Calculated properties

## zinc-blende GaN in F-43m
PBEsol, with HSE06's band energies results
percentage of n-type resistivity due to acoustic-phonon scattering, rounded to the nearest 5%: 15 %
electron transport relaxation time τ_e: 240 fs
electron mobility μ_e along the most favorable axis, from full electron–phonon matrix elements: 2000 cm²/Vs
absolute value of the Seebeck coefficient S at n = 10¹⁸ cm⁻³ (n-type, same model): 260 uV/K
m*_DOS (electrons, HSE06 bands): 0.20 m0
acoustic-phonon contribution to the hole resistivity, to the nearest 5%: 45 %